[DFT (r2SCAN)] Tb3Al (space group Pm-3m): shear modulus = 35 GPa, Young's modulus = 86 GPa
[r²SCAN with HSE06 band edges] amorphous HfO2/Sb3Pt interface (remark: a learned potential made the glass; doubtful): hole barrier = 3.07 eV